hybrid DFT (HSE06) predicts that ZnIn$_{3}$AsTe$_{4}$ [P1, no. 1] has a cell volume per atom of 33 A^3/atom.
r2SCAN+rVV10 gives a-IZO (Zn:In = 66:34) (remark: a learned potential made the glass) an electronic contribution to the dielectric constant of 4.48 and a static dielectric constant (electronic + ionic) of 14.9.
r2SCAN with HSE06 band edges gives Hf-site Al in Ba$_{2}$HfO$_{4}$ [I4/mmm, no. 139] (remark: further charges may be stable) an emission bandwidth at 300 K for electron capture by a center of charge 0 of 0.59 eV.
DFT (r2SCAN) predicts that PdCu3Ga3 [P63/m] has a reflectance (λ = 450 nm) of 61 %, a reflectance (λ = 550 nm) of 57 %, a reflectance (λ = 633 nm) of 55 % and a reflectance (λ = 650 nm) of 56 %.
hybrid DFT (HSE06) predicts that the (10$\bar{1}$0) facet of potassium hexafluorogermanate (K$_{2}$GeF$_{6}$) [P6$_{3}$mc, no. 186] (terminated by half a plane of K over F, from the bulk band edges) has a surface EA of 0.4 eV.
r2SCAN+rVV10 predicts that Ba2TiS4 [P21/m] has a formation enthalpy of -2.1 eV/atom.
r2SCAN+rVV10 gives Cs$_{2}$Rb$_{3}$SrBr$_{6}$ [C2/m, no. 12] a Sr quadrupolar coupling constant C$_{Q}$ (absolute value) of 6.88 MHz and a highest Sr NQR frequency of 1.15 MHz.
r2SCAN+U+rVV10 gives the (2 2 $\bar{1}$) facet of vivianite (Fe$_{3}$(PO$_{4}$)$_{2}$·8H$_{2}$O) (terminated by 2 H (out of FePOH$_{2}$) over H, O$_{2}$H (out of O$_{3}$H$_{2}$), O (out of OH), H (out of OH), OH (out of O$_{3}$H$_{2}$), FePO (out of FePOH$_{2}$) and OH$_{2}$) a surface LUMO depth below the bulk conduction band minimum of 0.21 eV and an azimuthally averaged tensile surface stress of 0.5 N/m.